Simulation summary

| Formula | Space group | Theory | Remark | Total spin moment [μB per formula unit] |
|---|---|---|---|---|
| CdC$_2$Br$_2$ | P$\bar{3}$m1, #164 | r2SCAN+D4 | - | 0.00 |
| BaPd$_2$Ge$_2$ | I4/mmm, #139 | DFT-r2SCAN | - | 0.00 |
| NaBa3CaB3N6 | R-3m | DFT-HSE06 | - | 0.00 |
| Ba$_2$Sr$_3$V$_3$O$_{13}$ | P$\bar{1}$, #2 | r2SCAN+U | - | 0.00 |
| RbNdS$_2$ | R$\bar{3}$m, #166 | TASK | other calculations of this phase find no net moment | 3.0 |
| Fe$_2$Co$_3$Cu$_3$ | P4mm, #99 | DFT-r2SCAN | another spin order may be lower | 11.27 |
| Ba$_2$TaO$_3$N | Immm, #71 | DFT-r2SCAN | - | 0.00 |
| HfVO4 | Pmc21 | DFT-r2SCAN | another spin order may be lower | 1.00 |
| 3R-tantalum disulphide | - | rev-vdW-DF2 | - | 0.00 |
| Mg$_2$AgAl | Cmcm, #63 | DFT-r2SCAN | - | 0.00 |
| RbCoPBr | Cc | DFT-r2SCAN | another spin order may be lower | 2.01 |
| InAs | Pnnm | r2SCAN+rVV10 | - | 0.00 |
| PbFe2O3 | P21/m | PBE+U | - | 0.00 |
| AuCd3 | P63cm | r2SCAN+rVV10 | - | 0.00 |
| Co$_6$Pd$_3$C | Fmmm, #69 | DFT-r2SCAN | the magnetic order is undecided | 0.00 |
| Bi$_2$SnS$_4$ | R$\bar{3}$m, #166 | DFT-r2SCAN | - | 0.00 |
| CaAu2BeGa | P4/nmm | DFT-r2SCAN | - | 0.00 |
| Cr$_3$Co$_2$ZnO$_8$ | R$\bar{3}$m, #166 | PBE+U | another spin order may be lower | 2.00 |
| Na$_6$Pt$_2$O | Fm$\bar{3}$m, #225 | DFT-r2SCAN | - | 0.00 |
| K$_2$TiS$_3$ | C2/c, #15 | DFT-PBE | - | 0.00 |
| MoTeO4 | Cmmm | DFT-PBEsol | another spin order may be lower | 2.00 |
| RbNaZnTe$_2$ | Cccm, #66 | r2SCAN+rVV10 | - | 0.00 |
| TlCoF$_6$ | R$\bar{3}$, #148 | DFT-HSE06 | another spin order may be lower | 4.0 |
| BiCuTe$_2$ | P3m1, #156 | r2SCAN+rVV10 | - | 0.00 |
| WTe2 | Pnma | DFT-PBE | - | 0.00 |
| cubic perovskite KMnF3 | Pm-3m | vdW-DF2 | in its own antiferromagnetic order | 0.00 |
| CoCu | P-6m2 | LAK | doubtful | 1.74 |
| Li$_8$Mg$_{48}$Sc$_7$GaO$_{64}$ | I4/mmm, #139 | DFT-r2SCAN | - | 0.00 |
| monoclinic Cr$_5$Te$_8$ | C2/m, #12 | DFT (LDA) | - | 14.34 |
| fluorite-type scandium(II) hydride | - | DFT-r2SCAN | - | 0.00 |
| CrCo$_3$ | I4/mmm, #139 | MVS | doubtful | 1.64 |
| Y$_2$PtAs$_2$ | P6$_3$mc, #186 | DFT-r2SCAN | - | 0.00 |